Computed values

Q: What does MACE-MPA-0 (machine-learned potential) give for orthorhombic aluminum gallium oxide (AlGaO3) [Pnma, no. 62]?
A: The conventional cell volume (20 atoms) is 190.4 Å³.

Task: estimate the MACE-MPA-0 (machine-learned potential) result for rhombohedral strontium bismuth oxide (Sr3BiO6) [R-3, no. 148].
Answer: volume of the unit cell (hexagonal axes) 518.4 Å³ and number of formula units Z 3

Task: estimate the PET-MAD-S 1.6 (machine-learned potential) result for tetragonal BeMgGeTe4 [I-4, no. 82].
Answer: cell volume 426.3 Å³ and number of atoms in the cell 14

Task: estimate the PBEsol result for GeAs2S2Te2 [Cm].
Answer: unit cell volume 714.7 Å³ and number of atoms in the cell 28